Simulation summary

r2SCAN + spin-orbit coupling gives holes in monoclinic CdAg$_{2}$GeTe$_{2}$Se$_{2}$ (No. 5) (remark: The undoped crystal's own electrons and holes change the coefficient by 10 μV/K or more up to 10¹⁹ per cm³ at 600 K and up to 10²⁰ at 900 K, and the second set's often at heavier doping and lower temperature too. Those values, of which some even have their sign reversed, hang on the gap, and on giving electrons and holes the same relaxation time. r2SCAN usually makes a gap too narrow. HSE06 gives these bands a gap of 0.67 eV) a maximum PF/τ at 300 K with a Seebeck coefficient of at least 100 μV/K in magnitude of 7.4 ×10¹⁰ W/(m K² s). r2SCAN + spin-orbit coupling predicts that electrons in Ca4GeSi (R-3m) (remark: The undoped crystal's own electrons and holes change the coefficient by 10 μV/K or more up to 10¹⁸ per cm³ at 600 K and up to 10¹⁹ at 900 K, and the second set's often at heavier doping and lower temperature too. Those values hang on the gap, and on giving electrons and holes the same relaxation time. r2SCAN usually makes a gap too narrow) has a maximum PF/τ at 300 K of 8.0 ×10¹⁰ W/(m K² s), a maximum PF/τ at 600 K of 22 ×10¹⁰ W/(m K² s) and a maximum PF/τ at 900 K of 40 ×10¹⁰ W/(m K² s). HSE06 + spin-orbit coupling gives holes in zinc-blende InAs (F-43m) a maximum PF/τ at 300 K with a Seebeck coefficient of at least 100 μV/K in magnitude of 5.2 ×10¹⁰ W/(m K² s) and a maximum PF/τ at 600 K with a Seebeck coefficient of at least 100 μV/K in magnitude of 22 ×10¹⁰ W/(m K² s). r2SCAN + spin-orbit coupling gives electrons as charge carriers in triclinic SrSi$_{7}$P$_{10}$ (No. 1) (remark: The undoped crystal's own electrons and holes change the coefficient by 10 μV/K or more up to 10¹⁸ per cm³ at 900 K, and the second set's often at heavier doping and lower temperature too. Those values hang on the gap, and on giving electrons and holes the same relaxation time. r2SCAN usually makes a gap too narrow. HSE06 gives these bands a gap of 1.36 eV) a maximum PF/τ at 300 K of 9.1 ×10¹⁰ W/(m K² s), a maximum PF/τ at 600 K of 28 ×10¹⁰ W/(m K² s) and a maximum PF/τ at 900 K of 48 ×10¹⁰ W/(m K² s). r2SCAN + spin-orbit coupling gives holes in monoclinic LiYO2 (P21/c) a maximum PF/τ at 300 K of 43 ×10¹⁰ W/(m K² s), a maximum PF/τ at 600 K of 53 ×10¹⁰ W/(m K² s) and a maximum PF/τ at 900 K of 52 ×10¹⁰ W/(m K² s). r2SCAN + spin-orbit coupling predicts that holes in Nb2Be17 (R-3m) (remark: The undoped crystal's own electrons and holes change the coefficient by 10 μV/K or more up to 10²¹ per cm³ at 300 K, up to 10²¹ at 600 K and up to 10²¹ at 900 K, and the second set's often at heavier doping and lower temperature too. Those values hang on the overlap, and on giving electrons and holes the same relaxation time) has a maximum PF/τ at 300 K of 0.74 ×10¹⁰ W/(m K² s), a maximum PF/τ at 600 K of 2.5 ×10¹⁰ W/(m K² s) and a maximum PF/τ at 900 K of 4.4 ×10¹⁰ W/(m K² s). HSE06 + spin-orbit coupling gives electrons in YBiO4 (P2/c) a maximum PF/τ at 300 K of 2.7 ×10¹⁰ W/(m K² s), a maximum PF/τ at 600 K of 7.3 ×10¹⁰ W/(m K² s) and a maximum PF/τ at 900 K of 13 ×10¹⁰ W/(m K² s). r2SCAN + spin-orbit coupling gives electrons in Bi3InTe6 (R3m) (remark: The undoped crystal's own electrons and holes change the coefficient by 10 μV/K or more up to 10¹⁹ per cm³ at 300 K, up to 10¹⁹ at 600 K and up to 10²⁰ at 900 K, and the second set's often at heavier doping and lower temperature too. Those values hang on the gap, and on giving electrons and holes the same relaxation time. r2SCAN usually makes a gap too narrow. HSE06 gives these bands a gap of 0.03 eV) a maximum PF/τ at 300 K with a Seebeck coefficient of at least 100 μV/K in magnitude of 1.4 ×10¹⁰ W/(m K² s). HSE06 + spin-orbit coupling predicts that holes in tetragonal MgGeSb$_{2}$ (No. 122) has a maximum PF/τ at 300 K of 4.5 ×10¹⁰ W/(m K² s), a maximum PF/τ at 600 K of 14 ×10¹⁰ W/(m K² s) and a maximum PF/τ at 900 K of 26 ×10¹⁰ W/(m K² s). HSE06 + spin-orbit coupling gives holes in orthorhombic Ag$_{2}$GeSeS$_{2}$ (No. 36) a maximum PF/τ at 300 K of 12 ×10¹⁰ W/(m K² s), a maximum PF/τ at 600 K of 29 ×10¹⁰ W/(m K² s) and a maximum PF/τ at 900 K of 40 ×10¹⁰ W/(m K² s). r2SCAN + spin-orbit coupling gives holes in tetragonal AgBS$_{2}$ (No. 122) a maximum PF/τ at 300 K of 28 ×10¹⁰ W/(m K² s), a maximum PF/τ at 600 K of 69 ×10¹⁰ W/(m K² s) and a maximum PF/τ at 900 K of 95 ×10¹⁰ W/(m K² s). HSE06 + spin-orbit coupling gives electrons as charge carriers in tetragonal scandium tungsten oxide (Sc$_{2}$WO$_{6}$) (No. 136) a maximum PF/τ at 300 K of 9.9 ×10¹⁰ W/(m K² s), a maximum PF/τ at 600 K of 17 ×10¹⁰ W/(m K² s) and a maximum PF/τ at 900 K of 19 ×10¹⁰ W/(m K² s). r2SCAN + spin-orbit coupling predicts that electrons in TbMoO4Cl (C2/m) has a maximum PF/τ at 300 K of 4.9 ×10¹⁰ W/(m K² s), a maximum PF/τ at 600 K of 11 ×10¹⁰ W/(m K² s) and a maximum PF/τ at 900 K of 16 ×10¹⁰ W/(m K² s). r2SCAN + spin-orbit coupling predicts that holes in Y2Si2O7 (P21/m) (remark: The holes are so heavy that they may hop rather than move in bands, which the calculation assumes) has a maximum PF/τ at 300 K of 9.6 ×10¹⁰ W/(m K² s), a maximum PF/τ at 600 K of 14 ×10¹⁰ W/(m K² s) and a maximum PF/τ at 900 K of 15 ×10¹⁰ W/(m K² s). r2SCAN + spin-orbit coupling predicts that holes in Cu2CdGeSe2S2 (Fmm2) (remark: The undoped crystal's own electrons and holes change the coefficient by 10 μV/K or more up to 10¹⁸ per cm³ at 600 K and up to 10¹⁹ at 900 K, and the second set's often at heavier doping and lower temperature too. Those values, of which some even have their sign reversed, hang on the gap, and on giving electrons and holes the same relaxation time. r2SCAN usually makes a gap too narrow. HSE06 gives these bands a gap of 1.19 eV) has a maximum PF/τ at 300 K of 16 ×10¹⁰ W/(m K² s), a maximum PF/τ at 600 K of 49 ×10¹⁰ W/(m K² s) and a maximum PF/τ at 900 K of 76 ×10¹⁰ W/(m K² s). r2SCAN + spin-orbit coupling gives holes in β-TeO2 (Pbca) a maximum PF/τ at 300 K of 9.5 ×10¹⁰ W/(m K² s), a maximum PF/τ at 600 K of 28 ×10¹⁰ W/(m K² s) and a maximum PF/τ at 900 K of 44 ×10¹⁰ W/(m K² s). HSE06 + spin-orbit coupling gives holes in monoclinic Ba$_{3}$AsN (No. 12) a maximum PF/τ at 300 K with a Seebeck coefficient of at least 100 μV/K in magnitude of 2.3 ×10¹⁰ W/(m K² s) and a maximum PF/τ at 600 K with a Seebeck coefficient of at least 100 μV/K in magnitude of 14 ×10¹⁰ W/(m K² s). HSE06 + spin-orbit coupling gives electrons as charge carriers in orthorhombic Sc$_{2}$GeS$_{4}$ (No. 62) a maximum PF/τ at 300 K of 11 ×10¹⁰ W/(m K² s), a maximum PF/τ at 600 K of 28 ×10¹⁰ W/(m K² s) and a maximum PF/τ at 900 K of 41 ×10¹⁰ W/(m K² s). r2SCAN + spin-orbit coupling gives electrons in In4SeS5 (Pmmn) (remark: The undoped crystal's own electrons and holes change the coefficient by 10 μV/K or more up to 10¹⁸ per cm³ at 900 K, and the second set's often at heavier doping and lower temperature too. Those values hang on the gap, and on giving electrons and holes the same relaxation time. r2SCAN usually makes a gap too narrow. HSE06 gives these bands a gap of 1.27 eV) a maximum PF/τ at 300 K of 1.5 ×10¹⁰ W/(m K² s), a maximum PF/τ at 600 K of 4.0 ×10¹⁰ W/(m K² s) and a maximum PF/τ at 900 K of 7.2 ×10¹⁰ W/(m K² s). HSE06 + spin-orbit coupling gives electrons in Rb2LiVO4 (Cmc21) (remark: The electrons are so heavy that they may hop rather than move in bands, which the calculation assumes) a maximum PF/τ at 300 K of 7.9 ×10¹⁰ W/(m K² s), a maximum PF/τ at 600 K of 8.6 ×10¹⁰ W/(m K² s) and a maximum PF/τ at 900 K of 7.5 ×10¹⁰ W/(m K² s). HSE06 + spin-orbit coupling predicts that electrons in LaInTe2 (Amm2) has a maximum PF/τ at 900 K with a Seebeck coefficient of at least 100 μV/K in magnitude of 57 ×10¹⁰ W/(m K² s). HSE06 + spin-orbit coupling gives electrons as charge carriers in orthorhombic BiN$_{2}$F$_{5}$ (No. 71) a maximum PF/τ at 300 K of 5.5 ×10¹⁰ W/(m K² s), a maximum PF/τ at 600 K of 15 ×10¹⁰ W/(m K² s) and a maximum PF/τ at 900 K of 25 ×10¹⁰ W/(m K² s). HSE06 + spin-orbit coupling predicts that electrons as charge carriers in smirnite (Bi$_{2}$O$_{5}$Te) has a maximum PF/τ at 300 K of 4.4 ×10¹⁰ W/(m K² s), a maximum PF/τ at 600 K of 9.3 ×10¹⁰ W/(m K² s) and a maximum PF/τ at 900 K of 13 ×10¹⁰ W/(m K² s). r2SCAN + spin-orbit coupling predicts that electrons in SrTeS2 (C2/c) (remark: The undoped crystal's own electrons and holes change the coefficient by 10 μV/K or more up to 10¹⁸ per cm³ at 900 K, and the second set's often at heavier doping and lower temperature too. Those values hang on the gap, and on giving electrons and holes the same relaxation time. r2SCAN usually makes a gap too narrow. HSE06 gives these bands a gap of 1.45 eV) has a maximum PF/τ at 300 K of 12 ×10¹⁰ W/(m K² s), a maximum PF/τ at 600 K of 42 ×10¹⁰ W/(m K² s) and a maximum PF/τ at 900 K of 80 ×10¹⁰ W/(m K² s).